First-principles data

When Sr6Sb2ON (Fm-3m) is calculated with r2SCAN+rVV10, the bulk modulus K is 52 GPa.
We ran r2SCAN on MoB on InP(001) and found that its interfacial energy is 1.52 J m⁻².